Calculated properties

Cs₃(NH₃)₄F₃ (I-43d, No. 220)
functional: r²SCAN
max. EO coefficient rij: 0.61 pm/V
maximum electro-optic figure of merit n³r: 2.19 pm/V
largest n³r divided by the dielectric constant along the field: 0.33 pm/V
n: 1.528

potassium lanthanum tetraphosphate (P2₁, No. 4)
functional: r²SCAN
max. EO coefficient rij: 1.25 pm/V
maximum electro-optic figure of merit n³r: 5.15 pm/V
largest n³r divided by the dielectric constant along the field: 0.76 pm/V

lithium formate monohydrate (CH₃LiO₃)
functional: r2SCAN and r2SCAN+rVV10
max. EO coefficient rij: 1.84 pm/V
maximum electro-optic figure of merit n³r: 5.95 pm/V
largest n³r divided by the dielectric constant along the field: 1.61 pm/V

Cd3SeS2 (Fdd2)
functional: r2SCAN and r2SCAN+rVV10
max. EO coefficient rij: 3.87 pm/V
maximum electro-optic figure of merit n³r: 54.4 pm/V
largest n³r divided by the dielectric constant along the field: 5.87 pm/V

Tl2CdSnTe4 (I-42m)
functional: r2SCAN and r2SCAN+rVV10
max. EO coefficient rij: 4.95 pm/V
maximum electro-optic figure of merit n³r: 202 pm/V
largest n³r divided by the dielectric constant along the field: 8.21 pm/V

ordered AgTe₀.₅S₁.₅ (Cc, No. 9)
functional: r²SCAN
max. EO coefficient rij: 9.22 pm/V
maximum electro-optic figure of merit n³r: 178 pm/V
largest n³r divided by the dielectric constant along the field: 17.6 pm/V

HgZn3Te4 (Pmn21)
functional: r2SCAN and r2SCAN+rVV10
max. EO coefficient rij: 6.76 pm/V
maximum electro-optic figure of merit n³r: 173 pm/V
largest n³r divided by the dielectric constant along the field: 14.0 pm/V

BaAlBO₄ (Cm, No. 8)
functional: r²SCAN
max. EO coefficient rij: 6.25 pm/V
maximum electro-optic figure of merit n³r: 30.6 pm/V
largest n³r divided by the dielectric constant along the field: 2.75 pm/V

ordered Mg₀.₄Cd₀.₂Zn₀.₄Te (I-4m2, No. 119)
functional: r2SCAN and r2SCAN+rVV10
max. EO coefficient rij: 3.65 pm/V
maximum electro-optic figure of merit n³r: 60.1 pm/V
largest n³r divided by the dielectric constant along the field: 6.64 pm/V

PtAsP (P213)
functional: r²SCAN
max. EO coefficient rij: 0.30 pm/V
maximum electro-optic figure of merit n³r: 26.1 pm/V
largest n³r divided by the dielectric constant along the field: 1.13 pm/V
n: 4.448

ordered ZnTe₀.₂Se₀.₈ (R3m, No. 160)
functional: r²SCAN
max. EO coefficient rij: 3.20 pm/V
maximum electro-optic figure of merit n³r: 55.9 pm/V
largest n³r divided by the dielectric constant along the field: 5.74 pm/V

TeF4 (P212121)
functional: r2SCAN and r2SCAN+rVV10
max. EO coefficient rij: 0.98 pm/V
maximum electro-optic figure of merit n³r: 4.33 pm/V
largest n³r divided by the dielectric constant along the field: 0.61 pm/V

GeSiON₂ (Cm, No. 8)
functional: r²SCAN
max. EO coefficient rij: 1.40 pm/V
maximum electro-optic figure of merit n³r: 9.33 pm/V
largest n³r divided by the dielectric constant along the field: 1.35 pm/V

BaAl₄Se₇ (barium aluminum selenide) (Pc, No. 7)
functional: r2SCAN and r2SCAN+rVV10
max. EO coefficient rij: 4.04 pm/V
maximum electro-optic figure of merit n³r: 49.3 pm/V
largest n³r divided by the dielectric constant along the field: 3.73 pm/V

LaBS3 (Pna21)
functional: r²SCAN
max. EO coefficient rij: 4.66 pm/V
maximum electro-optic figure of merit n³r: 70.1 pm/V
largest n³r divided by the dielectric constant along the field: 4.33 pm/V

AgZn2InTe4 (I-42m)
functional: r2SCAN and r2SCAN+rVV10
max. EO coefficient rij: 6.13 pm/V
maximum electro-optic figure of merit n³r: 157 pm/V
largest n³r divided by the dielectric constant along the field: 14.0 pm/V

SrAu₂GeSe₂S₂ (C2, No. 5)
functional: r2SCAN and r2SCAN+rVV10
max. EO coefficient rij: 4.37 pm/V
maximum electro-optic figure of merit n³r: 68.9 pm/V
largest n³r divided by the dielectric constant along the field: 4.94 pm/V

Ag₂CdSnS₄ (silver cadmium tin sulfide) (Pc, No. 7)
functional: r2SCAN and r2SCAN+rVV10
max. EO coefficient rij: 4.56 pm/V
maximum electro-optic figure of merit n³r: 79.6 pm/V
largest n³r divided by the dielectric constant along the field: 8.37 pm/V

MoTeSe (R3m, No. 160)
functional: r2SCAN and r2SCAN+rVV10
max. EO coefficient rij: 2.61 pm/V
maximum electro-optic figure of merit n³r: 57.3 pm/V
largest n³r divided by the dielectric constant along the field: 7.17 pm/V

CaAg2TiS4 (I-42m)
functional: r²SCAN
max. EO coefficient rij: 7.01 pm/V
maximum electro-optic figure of merit n³r: 115 pm/V
largest n³r divided by the dielectric constant along the field: 11.6 pm/V

orthorhombic epsilon-gallium(III) oxide
functional: r²SCAN
max. EO coefficient rij: 0.82 pm/V
maximum electro-optic figure of merit n³r: 6.29 pm/V
largest n³r divided by the dielectric constant along the field: 0.35 pm/V

KNa₂CuO₂ (potassium sodium copper oxide) (I4mm, No. 107)
functional: r²SCAN
max. EO coefficient rij: 1.37 pm/V
maximum electro-optic figure of merit n³r: 7.81 pm/V
largest n³r divided by the dielectric constant along the field: 0.78 pm/V

InNb₃O₉ (indium niobium oxide) (P2₁, No. 4)
functional: r²SCAN
max. EO coefficient rij: 13.5 pm/V
maximum electro-optic figure of merit n³r: 163 pm/V
largest n³r divided by the dielectric constant along the field: 3.54 pm/V

K₃VO₂(SO₄)₂ (P2₁, No. 4)
functional: r²SCAN
max. EO coefficient rij: 2.76 pm/V
maximum electro-optic figure of merit n³r: 9.61 pm/V
largest n³r divided by the dielectric constant along the field: 1.81 pm/V